First-principles data

When InGeSe (space group No. 166) is calculated with perturbation theory (r2SCAN), the electronic relative permittivity ε_el provided to AMSET is 9.5.

When V_Br migration in stannous bromide (space group No. 62) (ion charge: -1, path: the easiest) is calculated with HSE06 on a learned potential's paths, the migration energy barrier is 0.29 eV.

We ran r²SCAN on Ti3FeCo2 (space group P-3m1) and found that its formation energy per atom is -0.35 eV/atom.

We ran r2SCAN+U on VCrSrO₅ (space group No. 15) and found that its magnitude of e²qQ/h at the Cr site is 51.4 MHz, its highest pure quadrupole resonance frequency of chromium is 25.7 MHz, its V_zz(V) is 1.53 ×10²¹ V/m², its EFG asymmetry parameter η at the V site is 0.16, its magnitude of e²qQ/h at the V site is 1.92 MHz and its highest pure quadrupole resonance frequency of vanadium is 0.410 MHz.

When Bi₃SbS₆ (space group No. 11) is calculated with r2SCAN and r2SCAN+rVV10, the electronic part of the relative permittivity (ε_el) is 11.5, the phonon contribution to the static permittivity is 56.9, the refractive index n is 3.39, the birefringence Δn is 0.590, the R (below E_g) is 0.296 and the electronic polarizability is 48.2 Å³ per formula unit.

When ScCu₂Bi₂O₄Te₂ (space group No. 139) is calculated with r2SCAN+rVV10, the L* is 59, the a* is -1, the CIELAB b* is -8 and the CIELAB chroma is 9.

We ran r2SCAN+rVV10 on the cubic Cs₂SnCl₆(111)/cubic GeTe(111) interface and found that its work of separation is 0.189 J m-2, its minimum atom–atom distance between film and substrate is 3.45 Å and its interface dipole Δ is -0.350 eV.

We ran r²SCAN on NpAl3 (space group Pm-3m) and found that its average formation energy E_f for a vacancy set is 1.76 eV.

We ran r²SCAN on Sn₃Cd₂O₈ (space group No. 12) and found that its density is 6.621 g/cm3, its average nearest-neighbor distance ⟨d_NN⟩ is 2.088 Å, its lattice parameter along the a axis is 10.94 Å, its unit-cell parameter b is 6.328 Å, its cell parameter along the c axis is 5.387 Å and its conventional unit-cell parameter β is 107.6 degrees.

We ran r²SCAN on Zn₃MnZr₄ (space group No. 123) and found that its Fermi-level DOS projected onto Zr 4d orbitals (per eV per Zr atom) is 0.65, its Fermi-level DOS projected onto Mn 3d orbitals (per eV per Mn atom) is 0.87 and its Fermi-level DOS projected onto Zn 3d orbitals (per eV per Zn atom) is 0.008.

When PtLaGe (space group No. 109) is calculated with r²SCAN, the coefficient of thermal expansion (CTE) in the a direction at 300 K is 12.0 ppm/°C, the axial thermal expansivity (1/b)(db/dT) at 300 K is 12.0 ppm/°C and the α_c(300 K) is 4.8 ppm/°C.

We ran r2SCAN+rVV10 on ordered HfI₁.₅Br₁.₅ (space group No. 189) and found that its ab-plane effective electron mass is 0.88 m_e and its electron effective mass along c is 3.2 m_e.

When FrBiSe2 (space group R-3m) is calculated with r2SCAN shifted to the HSE06 gap with spin–orbit coupling, the zero-frequency electronic refractive index is 3.14, the electronic part of the relative permittivity (ε_el) is 9.83, the real refractive index (589 nm) is 3.77, the optical anisotropy Δn in the long-wavelength limit is 0.327, the optical anisotropy Δn (589 nm) is 0.531 and the energy at which direct absorption first reaches 1 per micrometre is 1.48 eV.

When Cl on O's site in BaNb2O6 (space group Pbam) (site 4h at 0.2 0.54 0.5) is calculated with r2SCAN with HSE06 band edges (remark: further charges may be stable), the (1+/0) donor level above the valence band is 3.59 eV.

We ran r2SCAN+rVV10 on NaAsTeO₆ (space group No. 150) and found that its formation energy per atom is -1.37 eV/atom.

We ran r²SCAN on La2BeGa2O7 (space group P-421m) and found that its E above hull is 46 meV atom⁻¹, its cohesive energy is 6.02 eV/atom and its density is 5.62 g/cm3.

When Mo₄UNa₆O₁₈ (space group No. 2) is calculated with r²SCAN, the voltage to remove the most loosely bound sodium atom is 5.18 V, the effective volume of the most weakly bound Na atom is 24.7 Å³, the binding energy E_b of the least strongly bound sodium atom is 5.18 eV and the change in total magnetic moment of the cell on removing one Na atom is 1 Bohr magnetons.

When a (112̄1)-oriented surface of MnScGe (space group No. 189) (MnGe-terminated, with Sc beneath) is calculated with r²SCAN, the workfunction is 3.83 eV.

We ran r2SCAN+rVV10 on BaPtTe (space group P-6m2) and found that its L* is 72, its a* is -6, its CIELAB b* is 2 and its CIELAB chroma is 7.

We ran HSE06 on C8H4N2 (space group P21/c) and found that its calculated band gap is 4.11 eV.

We ran r²SCAN on LaTa5N4 (space group Pmmm) and found that its formation energy per atom is -1.08 eV/atom.

When LaScPd2 (space group P4/mmm) is calculated with r2SCAN+SOC, the electronic DOS in a window of about ±0.2 eV centered on the Fermi energy is 0.871 states/eV per atom and the mean carrier speed at the Fermi energy is 4.392 10⁵ m/s.

We ran r²SCAN on Ru-99 Mossbauer data on RuMo₃V₄ (space group No. 47) and found that its isomeric shift of ruthenium referred to Ru metal is 0.12 mm/s, its Ru quadrupole coupling constant is 0.47 mm/s, its V_zz(Ru) is 6.00 ×10²¹ V/m² and its EFG asymmetry parameter η at the Ru site is 0.28.

We ran r2SCAN+rVV10 on the hexagonal La₁₀Si₈O₃(101̄0)/α-Co₂Si(001) interface and found that its work of separation is 2.84 J m-2, its minimum atom–atom distance between film and substrate is 2.22 Å and its contact potential difference (CPD) is -1.81 eV.